Calculated properties

Q: What does DFT-r2SCAN give for MgCN2 (R-3m) (-1.5% biaxial strain in the (11-20) plane, other dimensions held)?
A: The theoretical band gap is 4.33 eV.

Task: estimate the r²SCAN+rVV10 result for Mg<sub>3</sub>SbP (Pnma).
Answer: theoretical band gap 0.65 eV